Compound  Symmetry  Theory  Remark  Result
CaRu4Si2  Cmmm  r2SCAN meta-GGA  -  unit cell volume 219.0 Å³; number of atoms in the cell 14
NaZnAs  Pnma  HSE06 hybrid DFT  -  unit cell volume (Z = 4) 234.6 Å³
PdAuSn2  P-3m1  GGA-PBEsol  -  unit cell volume (4 atoms) 83.70 Å³; volume per atom 20.92 Å³
CaCo2Si4O12  C2  GGA-PBEsol  -  unit cell volume (38 atoms) 424.7 Å³
RbCoF4  P4/mmm  r2SCAN+U  -  unit cell volume 94.02 Å³; number of atoms in the cell 6
WMoS4  P-6m2  GFN1-xTB (tight binding)  doubtful: it relaxed to a cell whose proportions differ from the given one's by over 8%  unit cell volume 103.8 Å³; number of atoms in the cell 6
MgZnS2  R3m  GGA-PBEsol  -  unit cell volume (hexagonal axes) 250.1 Å³; number of atoms in the cell 12
Cd3In2Cl8  C2/m  r2SCAN+rVV10  -  unit cell volume 755.3 Å³; number of atoms in the cell 26; volume per atom 29.05 Å³